DFT results

r2SCAN with the coupling to phonons predicts that In3GeO6 in R-3 has a Sommerfeld constant γ from r2SCAN of 2.79 mJ/(mol K²).

r2SCAN with the coupling to phonons predicts that Pt3Sc2Si2 in Pbam, orthorhombic has a Sommerfeld constant γ from r2SCAN of 3.16 mJ/(mol K²).

r2SCAN with the coupling to phonons gives NbPt5 in Cmmm, orthorhombic a Sommerfeld constant γ from r2SCAN of 12.87 mJ/(mol K²).

r2SCAN with the coupling to phonons gives Hf2ZrO in Cc a Sommerfeld constant γ from r2SCAN of 2.87 mJ/(mol K²).